Computed values

At the PBEsol+DMFT level, Ru2Ni2Co (No. 71) shows an electronic specific-heat coefficient γ of 31.190 mJ/(mol K²).
At the PBEsol+DMFT level, Hf6Mo3TlIn2 (No. 65) shows an electronic specific-heat coefficient γ of 18.02 mJ/(mol K²).
According to PBEsol+DMFT, A15 trivanadium silicide (V3Si) has an electronic specific-heat coefficient γ of 25.288 mJ/(mol K²). In the lab, it shows a Sommerfeld coefficient of 55.6 mJ/(mol K²) (A15).
At the PBEsol+DMFT level, TaWCo6 (No. 25) shows an electronic specific-heat coefficient γ of 46.440 mJ/(mol K²).
At the PBEsol+DMFT level, a (110) slab of CoPtSi (No. 216) (film 7.7 angstroms in thickness) shows an electronic specific-heat coefficient γ of 25.167 mJ/(mol K²).
At the PBEsol+DMFT level, C15 TaV2 (Fd-3m) shows an electronic specific-heat coefficient γ of 17.715 mJ/(mol K²).
At the PBEsol+DMFT level, ScFe4Au (F-43m) shows an electronic specific-heat coefficient γ of 196.02 mJ/(mol K²).
According to PBEsol+DMFT, MAX-phase Ti2GaC has an electronic specific-heat coefficient γ of 3.632 mJ/(mol K²).